First-principles data

formula	space group	method	result
HfVB2	Pmc21	PBEsol	cell volume V 86.78 Å³; number of formula units Z 2
CdIn4P4S	R3m	PET-OMAD-S (machine-learned potential)	volume of the conventional unit cell (hexagonal axes, Z = 3) 759.8 Å³
Cd5SSe3Te	R3m	Stillinger-Weber (force field)	volume of the unit cell (hexagonal axes) 847.3 Å³; number of formula units Z 3
NbTa3	P42/mmc	r2SCAN+SOC	unit-cell volume 147.8 Å³; number of formula units Z 2
ScZn2	P6/mmm	PBEsol	unit cell volume 49.90 Å³; number of formula units Z 1
SnZnSSe	R3m	vdW-DF-cx	unit cell volume (hexagonal axes, Z = 3) 334.7 Å³
Hf3Mo3CN5	P2/m	PBE	unit cell volume (Z = 1) 134.4 Å³; volume per atom 11.20 Å³
LaHI2	R3m	r2SCAN+D3(BJ)	cell volume (hexagonal axes) 361.6 Å³; number of atoms in the cell 12